r2SCAN gives LaNiP [P6₃/mmc, #194] an elastic constant (C11) of 192 GPa, an elastic constant (C12) of 90.9 GPa, an elastic constant (C13) of 78.3 GPa, an elastic constant (C33) of 157 GPa and an elastic constant (C44) of 53.8 GPa. r2SCAN gives LiCrSnS₄ [Imma, #74] (300 K) a lattice thermal conductivity (a) of 11 W/(m K), a lattice thermal conductivity (b) of 10 W/(m K) and a lattice thermal conductivity (c) of 9.8 W/(m K). r2SCAN predicts that Ti₃Pd₂In₂ [R3̄m, #166] has a mean interband ε2 from 800 to 2500 nm of 31. r²SCAN+rVV10 with HSE06 band edges predicts that Pbam Ca₂SnO₄(101) on a F4̄3m AlP(110) substrate has a valence offset (film less substrate) of -1.79 eV and a conduction offset (film less substrate) of 0.416 eV.